{"compound": "KSrCO₃F", "space_group": "P6̄m2, no. 187", "method": "PBEsol", "unit cell volume [Å³]": 111.5, "number of atoms in the cell": 7}